Computed values

AgCuCoSn in Pmmm
functional: DFT-PBEsol
volume of the unit cell (4 atoms): 57.94 Å³
volume per atom: 14.49 Å³

MgNi11H6 in No. 157
functional: DFT-PBE
volume of the unit cell (18 atoms): 147.6 Å³

CaZn2CoTe4 in No. 156
functional: DFT-r2SCAN
unit cell volume (80 atoms): 2173 Å³

Zr6AlGe in No. 11
functional: DFT-r2SCAN
unit cell volume: 681.9 Å³
number of atoms in the cell: 32
volume per atom: 21.31 Å³

ZrTi3Cu4 in No. 99
functional: PET-MAD-S 1.6 (machine-learned potential)
unit cell volume: 119.8 Å³
number of formula units Z: 1

ordered Sc0.5Ga0.25Al0.25N in No. 99
functional: DFT-PBEsol
volume of the conventional unit cell (8 atoms): 81.24 Å³
volume per atom: 10.15 Å³

La3In3SnTe7 in No. 146
functional: r²SCAN+rVV10
volume of the conventional unit cell (hexagonal axes): 1499 Å³
number of formula units Z: 3

Zr3Sn in No. 82
functional: DFT-PBEsol
unit cell volume (32 atoms): 725.1 Å³